Simulation summary

KCuMnSe3 (P21/m) by DFT (r2SCAN) → electrons per atom (filled shells, Se 4p) 4.8, band centre from the Fermi level (filled shells, Se 4p) -3.13 eV